Simulation summary

At the GGA-PBEsol level, Pb4CdS2Te3 in No. 8 (at p = 1 GPa) shows a mean atomic volume of 28.4 A^3/atom.
At the LDA level, Cu2SnSb in No. 166 shows a formation enthalpy of 0.16 eV atom⁻¹.
According to r²SCAN, Sr2Pt3O9 in No. 197 has a per-atom electron population of the occupied Pt(5d) states of 7.4, a DOS-weighted average of E − EF over occupied Pt 5d states of -4.29 eV, a per-atom electron population of the occupied O(2p) states of 4.9 and a DOS-weighted average of E − EF over occupied O 2p states of -3.36 eV.
According to r²SCAN, amorphous Si61Y39 oxynitride with 50% N (remark: a learned potential made the glass) has a static k value of 12.2.